First-principles data

When HfB12 (Fm-3m) is calculated with r2SCAN+rVV10, the bulk modulus is 244 GPa. We ran r2SCAN on Nb3Co5B2 (P4/mbm) and found that its bulk modulus is 241 GPa. We ran r2SCAN on HfCo3B2 (P6/mmm) and found that its bulk modulus is 273 GPa. When YSc2In3 (P4/mmm) is calculated with r2SCAN, the bulk modulus is 68 GPa.